DFT results

SnSeS (Imma) / PET-OMAD-S (machine-learned potential) / unit cell volume (24 atoms) 586.9 Å³